1. LiZnCdGaSe₄ in I-4, #82, ε_biax = +2.25% in the (110) plane, all other strains zero: hybrid DFT (HSE06) theoretical lowest direct bandgap 2.320 eV, hole effective mass (harmonic mean over directions) 0.419 mₑ, E_strain 8.112 meV per atom, mean in-plane normal stress in the tension-positive convention 2.235 GPa